First-principles data

Ba$_2$NH (R$\bar{3}$m) by r2SCAN meta-GGA -> mean Ba on-site force constant 70 N/m, mean N on-site force constant 55 N/m, mean H on-site force constant 19 N/m
Ni$_7$Zn$_6$Ge$_2$ (Fd$\bar{3}$m) by r2SCAN meta-GGA -> mean Ni on-site force constant 118 N/m, mean Zn on-site force constant 134 N/m, mean Ge on-site force constant 121 N/m
C$_{12}$H$_8$CdN$_{10}$S$_2$ (Aea2) by r²SCAN+rVV10 -> mean Cd on-site force constant 118 N/m, mean C on-site force constant 820 N/m, mean N on-site force constant 650 N/m, mean H on-site force constant 232 N/m, mean S on-site force constant 225 N/m
ScSb$_3$S$_6$ (P2$_1$/m) by r²SCAN+rVV10 -> mean Sc on-site force constant 97 N/m, mean Sb on-site force constant 131 N/m, mean S on-site force constant 108 N/m
BaPd (Cmcm) by r2SCAN meta-GGA -> mean Ba on-site force constant 48 N/m, mean Pd on-site force constant 36 N/m
VB$_4$O$_7$ (Cmcm) by r²SCAN+U -> mean V on-site force constant 247 N/m, mean B on-site force constant 489 N/m, mean O on-site force constant 423 N/m
Zn$_2$P$_2$S$_7$ (C2) by r2SCAN meta-GGA -> mean Zn on-site force constant 101 N/m, mean P on-site force constant 362 N/m, mean S on-site force constant 164 N/m
CsYZnTe$_3$ (Cmcm) by r²SCAN+rVV10 -> mean Cs on-site force constant 26 N/m, mean Y on-site force constant 98 N/m, mean Zn on-site force constant 72 N/m, mean Te on-site force constant 86 N/m
SmSnF$_7$ (P2$_1$/c) by r2SCAN meta-GGA -> mean Sm on-site force constant 265 N/m, mean Sn on-site force constant 574 N/m, mean F on-site force constant 130 N/m
tetragonal Rb2TeBr6 (I4/m) by r²SCAN+rVV10 -> mean Rb on-site force constant 16 N/m, mean Te on-site force constant 184 N/m, mean Br on-site force constant 48 N/m
xenotime-type ScAsO$_4$ by r2SCAN meta-GGA -> mean Sc on-site force constant 212 N/m, mean As on-site force constant 799 N/m, mean O on-site force constant 279 N/m
Cd$_2$Sn$_2$Sb$_3$P (C2) by r²SCAN+rVV10 -> mean Cd on-site force constant 82 N/m, mean Sn on-site force constant 144 N/m, mean Sb on-site force constant 126 N/m, mean P on-site force constant 143 N/m